{"compound": "SnCuPd2", "space_group": "P4/mmm, tetragonal", "method": "r2SCAN", "bare plasma frequency ωpl [eV]": 6.41, "r.m.s. Fermi speed [×10⁵ m/s]": 8.21, "interconnect figure of merit ρλ [×10⁻¹⁶ Ω m²]": 10.3, "minimum plasma energy ħω_p [eV]": 5.64, "maximum plasma energy ħω_p [eV]": 7.72, "figure of merit ρλ along the optimal transport axis [×10⁻¹⁶ Ω m²]": 7.31}
{"compound": "EuSO5H", "space_group": "P21/c, monoclinic", "method": "HSE06", "clamped-ion dielectric permittivity ε(∞)": 3.05, "optical refractive index": 1.75, "Δn": 0.020, "R (below Eg)": 0.074, "electronic dipole polarizability [Å³ per formula unit]": 8.67}
{"compound": "Fm-3m MnSe(100)/Fm-3m BaO(100)", "method": "r2SCAN+rVV10 with HSE06 band edges", "valence band step from BaO to MnSe [eV]": 2.58, "conduction band step from BaO to MnSe [eV]": 1.55}
{"compound": "YCu3V4O12", "space_group": "Im-3", "system": "(211) surface", "method": "r2SCAN", "surface energy γ [J m-2]": 1.12}
{"compound": "Ag2AlBS4", "space_group": "I-4", "method": "r2SCAN", "valence-band separation Ev1 − Ev2 [eV]": 0.37}
{"compound": "AuCu4Ge", "space_group": "Imma, orthorhombic", "method": "r2SCAN", "Bader volume averaged over Cu sites [Å3]": 11.7, "Bader volume averaged over Au sites [Å3]": 18.4, "Bader volume averaged over Ge sites [Å3]": 15.2}
{"compound": "C12H8CdN2O4S", "space_group": "P-421m, tetragonal", "method": "r2SCAN+rVV10", "electric field gradient Vzz at Cd [×10²¹ V/m²]": 3.43, "EFG asymmetry (Cd)": 0.80, "electric field gradient Vzz at O [×10²¹ V/m²]": 13.7, "EFG asymmetry (O)": 0.16, "O quadrupolar coupling magnitude [MHz]": 8.48, "highest nuclear quadrupole resonance frequency of oxygen [MHz]": 2.53}
{"compound": "CrZn2F6", "space_group": "P21/c, monoclinic", "method": "r2SCAN+U", "elastic tensor component C11 [GPa]": 128, "elastic tensor component C12 [GPa]": 39.8, "elastic tensor component C13 [GPa]": 57.3, "elastic tensor component C22 [GPa]": 57.6, "elastic tensor component C23 [GPa]": 53.2, "elastic tensor component C33 [GPa]": 109}
{"compound": "LiVF5·H2O", "space_group": "C2, monoclinic", "method": "derived from the RPA on the spins' coupling (on r2SCAN+U's orbitals)", "remark": "too small to rank the orders", "EFM − E_AFM for the lowest antiparallel configuration (RPA) [meV per magnetic atom]": 0.1}
{"compound": "BaP4Te2", "space_group": "Pnma, orthorhombic", "method": "r2SCAN", "temperature derivative of the conduction band minimum energy at 300 K without thermal expansion [meV/K]": -0.30, "zero-point renormalization of the conduction band minimum at fixed lattice parameters [meV]": -50, "CBM renormalization at 300 K without thermal expansion [meV]": -115}
{"compound": "VK3Cl6", "space_group": "P21/c, monoclinic", "method": "r2SCAN+U+rVV10", "magnetisation μ0M [T]": 0.085}
{"compound": "LiMn2O10S2", "space_group": "P1, triclinic", "method": "r2SCAN+U", "electron density-of-states effective mass [m₀]": 4.5, "300 K effective density of conduction-band states NC [per cm³]": 2.4e+20, "energy separation to the next conduction band of the same spin [eV]": 1.68, "effective mass (holes) [m₀]": 3.4, "density-of-states mass md* for holes [m₀]": 6.9, "effective density of states in the valence band at 300 K [per cm³]": 4.6e+20}